DFT results

Crystal  Symmetry  Theory  Remark  Result
U2Ir2Ga  P4/mbm  PET-OMat-S (machine-learned potential)  -  volume of the conventional unit cell (10 atoms) 199.0 Å³; volume per atom 19.90 Å³
V12FeCo3  Pmmm  r2SCAN  -  volume of the conventional unit cell 197.0 Å³; number of atoms in the cell 16
Nb3TaO8  C222  PBEsol  -  volume of the conventional unit cell 281.2 Å³; number of formula units Z 2
RbIn3O5  Pnma  r2SCAN  -  volume of the conventional unit cell 547.6 Å³; number of formula units Z 4
Ba3Pd2Zn3  Cmcm  r2SCAN  -  volume of the conventional unit cell 883.5 Å³; number of atoms in the cell 32; volume per atom 27.61 Å³
Ti2ZrC3  I4/mmm  PBEsol  -  volume of the conventional unit cell (12 atoms) 131.3 Å³
HfIrCuAl  F-43m  MACE-MPA-0 (machine-learned potential)  -  volume of the conventional unit cell (16 atoms) 248.4 Å³
Bi2HfS5  Cmcm  r²SCAN+rVV10  -  volume of the conventional unit cell (32 atoms) 895.7 Å³
Hf4Co2Cu  R-3m  PET-MAD-S 1.6 (machine-learned potential)  -  volume of the conventional unit cell (hexagonal axes) 363.7 Å³; number of formula units Z 3
SiO2  I41/amd  PBE  -  volume of the conventional unit cell 106.1 Å³; number of formula units Z 4
MnCo3PbGa3  R3  MACE-MPA-0 (machine-learned potential)  doubtful: it relaxed to a cell whose proportions differ from the given one's by over 8%  volume of the conventional unit cell (hexagonal axes) 349.6 Å³; number of formula units Z 3
Zr2TaAu  P4/mmm  PBEsol  -  volume of the conventional unit cell (4 atoms) 77.73 Å³
HfTe2  P-3m1  rev-vdW-DF2  -  volume of the conventional unit cell (3 atoms) 89.39 Å³
La2Ag4InGa3  P-4m2  r2SCAN  -  volume of the conventional unit cell 219.4 Å³; number of atoms in the cell 10; volume per atom 21.94 Å³
Sr2AlNbO6  Fm-3m  r²SCAN+D3(BJ)-ATM  -  volume of the conventional unit cell 469.3 Å³; number of formula units Z 4
yellow-phase CsSnI3  -  r2SCAN  -  volume of the conventional unit cell (20 atoms) 907.2 Å³
ZrIr2Zn  Fm-3m  r2SCAN  -  volume of the conventional unit cell (Z = 4) 250.3 Å³
Sr3Nb2As4  R-3m  r2SCAN  -  volume of the conventional unit cell (hexagonal axes, Z = 3) 745.5 Å³
Hf4CoPt  I422  r2SCAN  -  volume of the conventional unit cell 227.6 Å³; number of formula units Z 2
CdI2-type GeS2  -  vdW-DF-cx  -  volume of the conventional unit cell 58.50 Å³; number of formula units Z 1
AgPtSb  F-43m  HSE06  -  volume of the conventional unit cell 250.6 Å³; number of formula units Z 4; volume per atom 20.88 Å³
LiTePSe  R3m  r2SCAN  -  volume of the conventional unit cell (hexagonal axes, 12 atoms) 319.2 Å³
Si3C2Ge  Cm  LDA  -  volume of the conventional unit cell 160.3 Å³; number of formula units Z 2
LaYCu2O2Te2  P4mm  HSE06  -  volume of the conventional unit cell 157.1 Å³; number of atoms in the cell 8